Mo3Se7TeV (#156) by r2SCAN+D3(BJ) → density of states within about 0.4 eV of the Fermi level 0.166 states/eV per atom, spin polarisation near the Fermi level -11.57 %, largest spin moment on one atom 1.101 μB
Hf2Te6Ti (#164) by HISS → density of states within about 0.4 eV of the Fermi level 0.146 states/eV per atom
C8H6N2O2Te4 (P-1) by rVV10 → density of states within about 0.4 eV of the Fermi level 0.104 states/eV per atom
Ga2NP (#123) by LDA → density of states within about 0.4 eV of the Fermi level 0.388 states/eV per atom